At the DFT (LDA) level, Ta3W in #123 shows a volume of the conventional unit cell of 66.51 Å³, a number of atoms in the cell of 4 and a volume per atom of 16.63 Å³.